Calculated properties

crystal  symmetry  functional  remark  total spin moment [μB/formula unit]
CaIrO3  Cmcm  SCAN  in its own antiferromagnetic order  0.00
Ba7Ti32TeO72  Amm2  DFT-r2SCAN  -  0.00
CsInSe2  C2  DFT-PBE  -  0.00
Ag7Fe2O2Cl9  I4/mmm  DFT-r2SCAN  -  0.00